crystal; space group; system; method; result
orthorhombic Ga₃Zn₂La₃; Cmcm; -; DFT-r2SCAN; "ΔE_hull 17 meV/atom; atomization energy per atom 3.53 eV atom⁻¹; N(EF) 0.26 per eV per atom; Sommerfeld parameter γ from the bare DOS at EF 4.88 mJ/(mol K²); volumetric mass density 6.59 g/cm^3"
monoclinic Cu₃YO₆; C2/c; -; PET-MAD, harmonic, on a structure that the potential relaxed and DFT didn't; "first phononic band gap edge ratio from a machine-learned interatomic potential (upper/lower, 1 when there is no gap) 1.02; ZPE (MLIP) 67.3 meV/atom; vibrational entropy at 298 K by a learned potential 189 J/(mol K)"
monoclinic Ti₄SiO; P2/m; -; PBEsol+DMFT; coefficient of the T-linear term in the electronic heat capacity 18.342 mJ/(mol K²)
rhombohedral SrSiH; R3̄m; -; DFT-r2SCAN; "ΔE_hull 32 meV/atom; atomization energy per atom 3.44 eV atom⁻¹; N(EF) 0.17 per eV per atom; Sommerfeld parameter γ from the bare DOS at EF 1.17 mJ/(mol K²); volumetric mass density 3.25 g/cm^3"
monoclinic Zn₂Sr₅Ba₄; P2/m; -; DFT-r2SCAN; "ΔE_hull 59 meV/atom; atomization energy per atom 1.85 eV atom⁻¹; N(EF) 0.69 per eV per atom; Sommerfeld parameter γ from the bare DOS at EF 17.9 mJ/(mol K²); volumetric mass density 3.24 g/cm^3"
orthorhombic GaNiV₄; Cmmm; (010) surface plane, 6.2 Å film; PBEsol+DMFT; coefficient of the T-linear term in the electronic heat capacity 30.126 mJ/(mol K²)
orthorhombic Ti₃C₂; Fddd; -; DFT-r2SCAN; "ΔE_hull 0.0 meV/atom; atomization energy per atom 6.76 eV atom⁻¹; N(EF) 0.33 per eV per atom; Sommerfeld parameter γ from the bare DOS at EF 3.90 mJ/(mol K²); volumetric mass density 4.59 g/cm^3"
CrPd2Cu2; C2/m; -; DFT-r2SCAN; "ΔE_hull 41 meV/atom; atomization energy per atom 3.98 eV atom⁻¹; N(EF) 0.41 per eV per atom; Sommerfeld parameter γ from the bare DOS at EF 4.90 mJ/(mol K²); volumetric mass density 9.60 g/cm^3"